Calculated properties

## Sc2Rh5In in Pbam
r²SCAN results
intraband plasma frequency: 3.01 eV
RMS Fermi velocity: 2.86 ×10⁵ m/s
resistivity–mean free path product (ρλ): 17.4 ×10⁻¹⁶ Ω m²
lowest free-carrier plasma energy: 2.86 eV
largest principal plasma frequency: 3.14 eV
product of bulk resistivity and mean free path (ρ0λ) along the optimal axis: 16.7 ×10⁻¹⁶ Ω m²

## Ba₂GaHP₄O₁₄ in #2
r²SCAN results
effective mass of electrons at an angle of 13° to the normal of the ab plane: 0.50 m₀
effective mass of electrons at an angle of 25° to the crystallographic a axis: 0.53 m₀
electron effective mass at 6° from the b axis: 0.54 m₀

## Y₄GeTe₄ in #12, Mg dopant on an Y site (Mg(Y)), 4i, frac. coords. 0.41 0 0.09, growth conditions minimizing the defect's E_form
r2SCAN+rVV10 with HSE06 band edges results
remark: further charges may be stable
defect formation energy ΔHD,q (q = -1, EF = EV): 1.14 eV

## VPt2Sb3 in P-6m2
r2SCAN+rVV10 results
computed electronic band gap: 0.00 eV

## CaMg₃Co₂H₁₂ in #115, wavelength: 555, thickness: 200
r²SCAN results
lowest principal plasma energy: 1.97 eV
ratio of the second-largest to the largest principal plasma energy: 1
555 nm reflectivity: 17 %
plasmonic FOM (−Re ε/Im ε) at 555 nm: 0.00
CIE 1976 lightness (L*): 51
CIELAB red–green component: 26

## AgAlGe₂O₆ in #15, Al antisite on the Ge site (Al(Ge))
r2SCAN with HSE06 band edges results
remark: further charges may be stable
free-to-bound emission linewidth at 300 K (electron capture in charge state 0): 0.65 eV

## (110)-oriented Ru₂Co₂CuAl₅ surface in #123, 8.4-Å-thick slab
HISS results
computed electronic band gap: 0.00 eV

## Cu3SbSe4 in P-43m, at 300 K
r²SCAN results
median free path ℓ of the phonons that carry heat: 75 nm
median velocity of the phonons responsible for heat conduction: 2.0 km s⁻¹
median lifetime of heat-carrying phonons: 28 ps

## MoIrRu₃Ni₃ in #115
MACE-MPA-0 (machine-learned potential) results
elastic stiffness constant C44: 151.5 GPa
VRH Poisson's ratio: 0.307
longitudinal wave speed cL in a polycrystal: 5.929 km s⁻¹
transverse wave speed cT in a polycrystalline solid: 3.130 km s⁻¹
Debye temperature ΘD from the average sound velocity: 441.5 K

## BaAgIn₂ in #160
r²SCAN results
maximum ρλ over the transport axes: 28.6 ×10⁻¹⁶ Ω m²

## Li₂In₂GeS₆ in #9
r2SCAN+rVV10 results
ΔEf: -0.93 eV/atom

## HgTcF₆ in #12
HSE results
computed monolayer bandgap Eg: 3.59 eV

## TlNpTiCl₆ in #163
r2SCAN+U results
Tl 6s orbital occupancy per atom: 2.0
mean energy of the filled thallium 6s states measured from the valence band edge: -4.95 eV
Tl 6p orbital occupancy per atom: 0.6
Np 6d orbital occupancy per atom: 1.6
Np 5f orbital occupancy per atom: 4.2
mean energy of the filled neptunium 5f states measured from the valence band edge: -1.11 eV

## Cd8Mg2SeSTe8 in P1, at 6 GPa
r²SCAN results
cell volume per atom: 29.6 Å^3/atom

## zircon terbium vanadate
r²SCAN results
average electron effective mass: 1.20 m₀

## U₂(C₂O₄)F₆·2H₂O in #15
r2SCAN+U results
average self-force constant of U: 338 N/m
average self-force constant of H: 272 N/m
average self-force constant of C: 881 N/m
average self-force constant of O: 483 N/m
average self-force constant of F: 93 N/m